Task: estimate the DFT-HSE06 result for F6 Mg1 Ni1 Pd1 [P42nm].
Answer: calculated band gap 3.9 eV

Q: What does DFT-HSE06 give for Ba8 Bi4 O17 [Cm]?
A: The calculated band gap is 1.9 eV.

Q: What does r2SCANh give for PbSn3S4 [Pm]?
A: The calculated band gap is 1.0 eV.

Task: estimate the sX-LDA result for Al1 La3 O1 [Pm-3m] ([110]–[001] shear strain: +1.12%).
Answer: calculated band gap 0.0 eV

Q: What does DFT (LDA) give for As2 La1 Ni1 Pd1 [I-4m2] (under biaxial strain of +1% in the (110) plane)?
A: The calculated band gap is 0.0 eV.

Q: What does DFT-HSE06 give for Cs4 Ni2 S1 Te5 [C2]?
A: The calculated band gap is 1.2 eV.

Task: estimate the DFT-HSE06 result for Cr1 Mo1 N4 Nb2 [P-6m2].
Answer: calculated band gap 0.0 eV

Task: estimate the DFT-r2SCAN result for CrB-type ThRu.
Answer: calculated band gap 0.0 eV

Task: estimate the DFT-HSE06 result for Ca1 N4 Sn2 Sr1 [P4mm].
Answer: calculated band gap 1.7 eV

Task: estimate the DFT-HSE06 result for Ag2 F8 Sn1 [C2/m].
Answer: calculated band gap 2.6 eV

Task: estimate the DFT-PBEsol result for K2SnBr4 [C2/m].
Answer: calculated band gap 2.2 eV

Q: What does DFT-PBEsol give for Cd2 S3 Te1 Zn2 [Cm]?
A: The calculated band gap is 0.3 eV.

Task: estimate the DFT-HSE06 result for Ba2Au4In3Sb [P-4m2].
Answer: calculated band gap 0.0 eV

Q: What does DFT-HSE06 give for Hf2 In3 Mg6 Zr1 [C2/m] (at a pressure of 4 GPa)?
A: The calculated band gap is 0.0 eV.

Task: estimate the DFT-HSE06 result for Cs2 Ir1 K2 O6 [C2/m].
Answer: calculated band gap 1.4 eV

Task: estimate the r2SCAN-L result for orthorhombic CsPbBr3.
Answer: calculated band gap 2.4 eV